{"formula": "CdPbSe2", "sg": "P4mm, tetragonal", "xc": "DFT (LDA)", "cell volume [Å³]": 103.4, "number of atoms in the cell": 4}
{"formula": "Er-211 (CuEr2BaO5)", "xc": "r2SCAN+D3", "cell volume [Å³]": 474.1, "number of atoms in the cell": 36, "volume per atom [Å³]": 13.17}
{"formula": "LiGe", "sg": "I41/a", "xc": "r2SCAN+rVV10", "cell volume [Å³]": 540.5, "number of atoms in the cell": 32}
{"formula": "BeLiP", "sg": "P4/nmm, tetragonal", "xc": "rSCAN", "cell volume [Å³]": 78.48, "number of formula units Z": 2}